At the r2SCAN+U level, RbCrF4 (C2/c) shows a total magnetic moment per formula unit of 0.00 μB.
At the r2SCAN+rVV10 level, Tl2Zn3Se2S2 (P-4m2) shows a total magnetic moment of 0.00 μB/formula unit.
At the r²SCAN level, ScCoAs2 (P4/nmm) shows a total spin moment of 0.66 μB per formula unit.
According to GGA-PBEsol, Ba2Sr2TiCoO8 (Amm2) (remark: another spin order may be lower) has a magnetic moment of 1.00 μB per formula unit.
At the LDA+SOC level, Co3Ni2Si5 (P4/mmm) (remark: another spin order may be lower) shows a magnetic moment per formula unit of 0.84 μB.
At the r²SCAN level, Mn4NiBi4 (P-1) (remark: the magnetic order is undecided) shows a total magnetic moment per formula unit of 0.00 μ_B.
At the r2SCAN+rVV10 level, CoSnAs (P21/c) shows a total magnetic moment of 0.00 μB/formula unit.
According to r²SCAN, HfNbB2 (Amm2) has a total spin moment per formula unit of 0.00 μB.
At the GGA-PBEsol level, Ta2V2Cr7FeMo4 (I-42m) shows a net magnetic moment of 0.47 μB per formula unit.
At the r²SCAN level, GaSiP2ON5 (P1) shows a magnetic moment of 0.00 μB/formula unit.
According to r2SCAN+D4, Si6As8Se3 (P3m1) has a total spin moment per formula unit of 0.00 μB.
At the r2SCAN+U level, Ni2PdO4 (Cmmm) shows a net magnetic moment of 0.00 μB/formula unit.
At the r2SCAN+rVV10 level, BaSrI4 (P2/m) shows a net magnetic moment of 0.00 μB/formula unit.
According to GGA-PBEsol, Cu4SnSiO8 (I-4) (remark: another spin order may be lower) has a magnetic moment of 3.26 μB/formula unit.
At the r²SCAN level, YZnGe (P63/mmc) shows a total magnetic moment per formula unit of 0.00 μB.
At the r2SCAN+rVV10 level, PdCuPb (P63/mmc) shows a magnetic moment of 0.00 μB per formula unit.
According to PBE+D3(BJ), HfMo2ReS8 (P3m1) has a magnetic moment per formula unit of 0.47 μB.
According to r²SCAN, Li2BC (P-6m2) has a net magnetic moment of 0.00 μB/formula unit.
According to RPBE, rock-salt CoO (Fm-3m) (remark: in its own antiferromagnetic order) has a magnetic moment per formula unit of 0.00 μB.
At the r2SCAN+U level, CaY2NiO5 (P21/c) shows a total spin moment of 0.00 μB per formula unit.
At the r²SCAN level, Hf7Pd16PtSn8 (Fm-3m) shows a net moment of 0.00 μB/formula unit.
At the GGA-PBEsol level, BaAlGe3 (I4mm) shows a total magnetization of 0.00 μB per formula unit.
At the r²SCAN level, Ca2Ir2Al (C2/c) shows a total magnetization of 0.00 μB per formula unit.
According to N12, MnZn3Se4 (P-42m) has a total spin moment of 0.00 μB per formula unit.